Simulation summary

rhombohedral Li₄OsH₆ in R3̄c, temperature: 300 K
functional: r2SCAN
frequency below which heat is carried (50%): 61 cm-1
frequency below which heat is carried (90%): 169 cm-1

hexagonal Li₈CoO₆ in P6₃cm, temperature: 300 K
functional: r²SCAN+U
frequency below which heat is carried (50%): 87 cm-1
frequency below which heat is carried (90%): 151 cm-1

rhombohedral HgGa₄P₄Se in R3m, temperature: 300 K
functional: r2SCAN
frequency below which heat is carried (50%): 90 cm-1
frequency below which heat is carried (90%): 137 cm-1

FeTi2O2(PO4)2 in P21/c, at 300 K
functional: r²SCAN+U
frequency below which heat is carried (50%): 72 cm-1
frequency below which heat is carried (90%): 277 cm-1

PbTa4O11 in R32, at 300 K
functional: r2SCAN
frequency below which heat is carried (50%): 73 cm-1
frequency below which heat is carried (90%): 257 cm-1

AgSeO4 in C2/c, at 300 K
functional: r2SCAN
frequency below which heat is carried (50%): 40 cm-1
frequency below which heat is carried (90%): 159 cm-1

monoclinic FeRuTe₄ in P2/m, temperature: 300 K
functional: r2SCAN
frequency below which heat is carried (50%): 71 cm-1
frequency below which heat is carried (90%): 140 cm-1

stannite Cu₂CdSnTe₄, temperature: 300 K
functional: r²SCAN+rVV10
frequency below which heat is carried (50%): 27 cm-1
frequency below which heat is carried (90%): 67 cm-1

Ce3AgSiS7 in P63, at 600 K
functional: r2SCAN
frequency below which heat is carried (50%): 42 cm-1
frequency below which heat is carried (90%): 94 cm-1

TiOF2 in C2221, at 600 K
functional: r²SCAN+rVV10
frequency below which heat is carried (50%): 77 cm-1
frequency below which heat is carried (90%): 728 cm-1

MoSiP3O11 in R-3c, at 300 K
functional: r²SCAN+U
frequency below which heat is carried (50%): 46 cm-1
frequency below which heat is carried (90%): 136 cm-1

dolomite-type MgSn(BO₃)₂, temperature: 300 K
functional: r2SCAN
frequency below which heat is carried (50%): 95 cm-1
frequency below which heat is carried (90%): 260 cm-1

Na2PdS2 in Cmc21, at 300 K
functional: r2SCAN
frequency below which heat is carried (50%): 67 cm-1
frequency below which heat is carried (90%): 133 cm-1

MgIn2GeN4 in I-42m, at 600 K
functional: r2SCAN
frequency below which heat is carried (50%): 80 cm-1
frequency below which heat is carried (90%): 146 cm-1

orthorhombic BiZnInS₄ in Imma, temperature: 300 K
functional: r2SCAN
frequency below which heat is carried (50%): 27 cm-1
frequency below which heat is carried (90%): 80 cm-1

cubic Ta₃Al₂C in P4₁32, temperature: 600 K
functional: r2SCAN
frequency below which heat is carried (50%): 66 cm-1
frequency below which heat is carried (90%): 116 cm-1

cubic TmNiBi in F4̄3m, temperature: 300 K
functional: r2SCAN
frequency below which heat is carried (50%): 64 cm-1
frequency below which heat is carried (90%): 118 cm-1

alpha-MoSi2 in I4/mmm, at 300 K
functional: r2SCAN
frequency below which heat is carried (50%): 180 cm-1
frequency below which heat is carried (90%): 320 cm-1